Simulation summary

formula, theory, remark, result, experiment
Pnma NiSi(001) on R-3c RhF3(01-12), r2SCAN+rVV10 with HSE06 band edges, this method failed a lab check: a barrier's change between two metals on one substrate, n-type SBH 1.52 eV; p-type SBH 1.68 eV, -
"Pt(111) on Sr₄P₂O(001), fit 3", r2SCAN+rVV10 with HSE06 band edges, this method failed a lab check: a barrier's change between two metals on one substrate, n-type SBH 0.750 eV; p-type SBH 1.16 eV, -
Rh₂Si–BAs(001) interface, r2SCAN with HSE06 band edges, this method failed a lab check: a barrier's change between two contacts on one III–V crystal; this method failed a lab check: a barrier's change between two nitrides or other such compounds on Si or Ge, n-type SBH 1.52 eV; p-type SBH 0.24 eV, -
CuAu(101) in contact with YOF(0001), r2SCAN+rVV10 with HSE06 band edges, -, n-type SBH 3.52 eV, -
La₀.₆B₀.₄O₁.₅/1L WS₂ stack, r2SCAN with hybrid band edges, a learned potential made the glass; this method failed its lab check, electron tunneling barrier 3.421 eV; hole tunneling barrier 0.895 eV, -
TiPt₃–β-Ga₂O₃(100) interface, r2SCAN with HSE06 band edges, this method failed its lab check, n-type SBH 0.65 eV; p-type SBH 3.53 eV, -
P6422 TaSi2(0001) on Fm-3m CaO(100), r2SCAN+rVV10 with HSE06 band edges, this method failed a lab check: a barrier's change between two metals on one substrate, n-type SBH 1.43 eV; p-type SBH 3.88 eV, -
Ir(001) in contact with rutile-structured TiO₂(101), r2SCAN+rVV10 with HSE06 band edges, -, n-type SBH 1.20 eV, -
Ir(001) in contact with TiO2-terminated BaTiO₃(001), r2SCAN+rVV10 with HSE06 band edges, -, n-type SBH 0.39 eV, -
Nb₄O₅(100) on cubic ZnS(110), r2SCAN+rVV10 with HSE06 band edges, this method failed a lab check: a barrier's change between two metals on one substrate, n-type SBH 1.43 eV; p-type SBH 1.98 eV, -
Cr₂AlC(0001) on Ga₂Te₅(121), r2SCAN+rVV10 with HSE06 band edges, this method failed a lab check: a barrier's change between two metals on one substrate, n-type SBH 0.75 eV; p-type SBH 0.75 eV, -
Pt₃Si(110) on monoclinic ZrO₂(110), r2SCAN+rVV10 with HSE06 band edges, this method failed a lab check: a barrier's change between two metals on one substrate, n-type SBH 1.97 eV; p-type SBH 3.24 eV, -
Na(110) in contact with Sc₂O₃(110), r2SCAN+rVV10 with HSE06 band edges, -, n-type SBH 1.26 eV, -
Ta₀.₆P₀.₄O₂.₅/GaN stack, r2SCAN with hybrid band edges, a learned potential made the glass; this method failed a lab check: barrier for electrons, electron tunneling barrier 1.876 eV, -
LaH₂–ZnO(0001) interface, r2SCAN with HSE06 band edges, this method failed its lab check, n-type SBH -0.60 eV; p-type SBH 3.10 eV, -
TiGe₂(010) on Ba₃V₂O₈(0001), r2SCAN+rVV10 with HSE06 band edges, this method failed a lab check: a barrier's change between two metals on one substrate, n-type SBH 3.35 eV; p-type SBH 1.99 eV, -
"Sr₃SnO(100) on GeSe(100), fit 2", r2SCAN+rVV10 with HSE06 band edges, this method failed a lab check: a barrier's change between two metals on one substrate, n-type SBH 0.0412 eV; p-type SBH 1.29 eV, -
CoSi₂(110) on Sb₂S₃(101), r2SCAN+rVV10 with HSE06 band edges, this method failed a lab check: a barrier's change between two metals on one substrate, n-type SBH 1.10 eV; p-type SBH 0.684 eV, -
Sn(101) contact to 1L MoS₂, r2SCAN+rVV10 with HSE06 band edges, "this method failed a lab check: a barrier's change between two contacts, against spectra", n-type SBH 0.343 eV; p-type SBH 1.735 eV, -
Tb–6H-SiC(0001̄) interface, r2SCAN with HSE06 band edges, this method failed its lab check; 4f levels left out, n-type SBH 1.98 eV; p-type SBH 0.93 eV, "Tb on SiC (3C): Schottky barrier for electrons 0.35 eV (n-type, as-deposited contact)"
LaPt₅–AlN(0001) interface, r2SCAN with HSE06 band edges, this method failed its lab check, n-type SBH 2.96 eV; p-type SBH 2.65 eV, -
monolayer WS2 on Cu(100), r2SCAN+rVV10 with HSE06 band edges, "this method failed a lab check: a barrier's change between two contacts, against spectra", n-type SBH 0.623 eV; p-type SBH 1.443 eV, -
BaSi–4H-SiC(0001) interface, r2SCAN with HSE06 band edges, this method failed its lab check, n-type SBH 0.97 eV; p-type SBH 2.17 eV, -
ErSb–InP(001) interface, r2SCAN with HSE06 band edges, this method failed a lab check: a barrier's change between two contacts on one III–V crystal; this method failed a lab check: a barrier's change between two nitrides or other such compounds on Si or Ge; 4f levels left out, n-type SBH 0.32 eV; p-type SBH 1.02 eV, -